Computed values

Formula; Symmetry; Case; Functional; Result
triclinic Cs2U2W2O13; P-1, triclinic; -; r2SCAN + SOC; "valence-band spin-splitting energy 0.00 meV; α (VB spin splitting) 0.00 eV Å; spin-orbit-induced spin splitting in the conduction band 0.00 meV; spin-splitting strength α in the conduction band 0.00 eV Å"
monoclinic ordered In0.75Al0.25P0.25As0.75; Cm, monoclinic; -; r2SCAN+D3(BJ)-ATM; atomic volume 26.0 Å3/atom
orthorhombic FePtPd2Ni4; Pmmm, orthorhombic; Ga_Ni (next to 4 Ni, 4 Pd and 4 Pt), 1 of 16 replaced; DFT-PBEsol; "unit cell dimension a 3.565 Å; unit-cell parameter b 3.735 Å; unit cell dimension c 7.429 Å; mean dopant–neighbour distance over the 12 closest atoms 2.658 Å; lattice volume change on a per-atom basis 0.854 %"
Ruddlesden–Popper bilayer strontium ruthenate; I4/mmm, tetragonal; (110) plane strained biaxially by -2%; DFT-r2SCAN; relative change in the (110) interplanar spacing 1.664 %